First-principles data

1. RhAsS (P213): DFT-HSE06 volume of the conventional unit cell 191.6 Å³, number of formula units Z 4
2. zirconium monosilicide (C2/c): DFT-PBEsol volume of the conventional unit cell 138.1 Å³, number of atoms in the cell 8, volume per atom 17.27 Å³
3. zinc-blende gallium bismuthide: DFT (LDA) volume of the conventional unit cell (8 atoms) 250.0 Å³, volume per atom 31.25 Å³
4. Hg3Al2Se6 (R3): DFT-r2SCAN volume of the conventional unit cell (hexagonal axes) 919.1 Å³, number of atoms in the cell 33
5. CsTeO3 (R3m): r²SCAN+rVV10 volume of the conventional unit cell (hexagonal axes, 30 atoms) 518.1 Å³
6. Zn3CdS2Se2 (R-3m): MACE-MPA-0 (machine-learned potential) volume of the conventional unit cell (hexagonal axes) 455.6 Å³, number of formula units Z 3
7. CsSrLaNi6P6 (P4/nmm): DFT-r2SCAN volume of the conventional unit cell (30 atoms) 539.1 Å³, volume per atom 17.97 Å³
8. ZrVSb (I4/mmm): DFT-PBEsol volume of the conventional unit cell 227.6 Å³, number of atoms in the cell 12, volume per atom 18.97 Å³
9. Nb3Te5 (P1): PET-MAD-S 1.6+D3(BJ) (machine-learned potential) volume of the conventional unit cell 404.6 Å³, number of atoms in the cell 16
10. NaV4O8 (I4/m): DFT-r2SCAN volume of the conventional unit cell (Z = 2) 280.3 Å³
11. Sc4GaSbN (Cmcm): DFT-r2SCAN volume of the conventional unit cell (Z = 4) 544.3 Å³, volume per atom 19.44 Å³
12. Pb2Ge2PAs3 (C2): DFT-PBEsol volume of the conventional unit cell 395.1 Å³, number of formula units Z 2
13. In2NbVO8 (I-4): DFT-PBEsol volume of the conventional unit cell (24 atoms) 268.1 Å³
14. TiNb (Fd-3m): MS0 volume of the conventional unit cell (Z = 8) 278.8 Å³, volume per atom 17.43 Å³
15. RhB (P-6m2): DFT-HSE06 volume of the conventional unit cell (Z = 1) 20.38 Å³
16. Cu3AlP2 (Pmm2): r²SCAN+rVV10 volume of the conventional unit cell 1190 Å³, number of formula units Z 13, volume per atom 15.25 Å³
17. rock-salt sodium bromide (Fm-3m): DFT-r2SCAN volume of the conventional unit cell 208.6 Å³, number of formula units Z 4
18. ZrCu2 (I4/mmm): DFT-r2SCAN volume of the conventional unit cell 91.50 Å³, number of atoms in the cell 6, volume per atom 15.25 Å³
19. BaCoSi3O9 (P-6c2): DFT-r2SCAN volume of the conventional unit cell 355.9 Å³, number of formula units Z 2
20. YAlCO (P63mc): DFT-r2SCAN volume of the conventional unit cell (8 atoms) 107.0 Å³, volume per atom 13.38 Å³
21. Pb3Te2Cl2 (C2/m): r²SCAN+rVV10 volume of the conventional unit cell (14 atoms) 490.4 Å³
22. BaRuO4 (P21/c): DFT-r2SCAN volume of the conventional unit cell 413.8 Å³, number of atoms in the cell 24
23. Hf3ZrC4 (Pm-3m): DFT-r2SCAN volume of the conventional unit cell 101.1 Å³, number of formula units Z 1, volume per atom 12.64 Å³
24. MgCdIn4O8 (F-43m): DFT-PBEsol volume of the conventional unit cell 763.5 Å³, number of formula units Z 4, volume per atom 13.63 Å³